1. FeTc2F8 (P-1, #2): r2SCAN+U d_NN(Tc–F) 1.94 Å, d_NN(Fe–F) 2.02 Å
2. LaGaGeO5 (Pbam, #55), (021) surface plane: DFT-r2SCAN VBM depth below vacuum 7.04 eV
3. TiFeCo (Imma), (010) surface: DFT-r2SCAN surface energy 2.53 J m-2
4. Ca3HfZr2N6 (C2/m, #12): AM05 (remark: doubtful) electron band mass 0.25 mₑ